Crystal & Symmetry & Theory & Result \\
\hline
fluorite-type AuIn$_{2}$ & - & RPBE & unit cell volume (12 atoms) 311.6 Å³; volume per atom 25.97 Å³ \\
AgAlInZr & Pmmm, No. 47 & r²SCAN+SOC & unit cell volume (4 atoms) 76.81 Å³ \\
CaNaO$_{12}$Re$_{3}$ & P6$_{3}$/m, No. 176 & HSE06 hybrid DFT & unit cell volume (34 atoms) 567.8 Å³ \\
SnO$_{2}$ (tin(IV) oxide) & Fd$\bar{3}$m, No. 227 & rSCAN & unit cell volume (Z = 16) 713.5 Å³ \\
Bi$_{4}$HfPt$_{4}$Zr$_{2}$ & Aem2, No. 39 & r2SCAN meta-GGA & unit cell volume 1081 Å³; number of atoms in the cell 44 \\
Ca$_{5}$N$_{10}$Ti$_{2}$ & I4/mmm, No. 139 & r2SCAN meta-GGA & unit cell volume 459.7 Å³; number of formula units Z 2 \\
ZrPtGe & Pnma & r2SCAN meta-GGA & unit cell volume 205.5 Å³; number of atoms in the cell 12 \\
GeSc2Se3S & Imm2 & GGA-PBE & unit cell volume 324.4 Å³; number of formula units Z 2; volume per atom 23.17 Å³ \\
Ge$_{3}$Se$_{3}$SnTe & Cm, No. 8 & PET-OMat-S (machine-learned potential) & unit cell volume 421.4 Å³; number of formula units Z 2 \\
Mg$_{2}$Pd$_{3}$Sc & P4/mmm, No. 123 & SG4 & unit cell volume 97.61 Å³; number of formula units Z 1 \\
downeyite (selenious anhydride) & - & r²SCAN+rVV10 & unit cell volume 347.5 Å³; number of formula units Z 8 \\
Li$_{5}$SbTe & P4/mmm, No. 123 & HSE06+D3 & unit cell volume (Z = 1) 124.6 Å³; volume per atom 17.80 Å³ \\